Li8TeO3 (#221) / PET-MAD-S 1.6 (machine-learned potential) (remark: doubtful: the cell and its end members may not have kept one structure) / E_mix (ref. Li2O and Li2Te, both Fm-3m): 338.6 meV per atom
Li8Te3O (#221) / DFT (PBEsol) (remark: doubtful: the cell and its end members may not have kept one structure) / E_mix (ref. Li2O and Li2Te, both Fm-3m): 167.2 meV per atom